r2SCAN+rVV10 predicts that Ba2Ag2NpS5 in C2/m has an electron effective mass m* of 4.70 mₑ.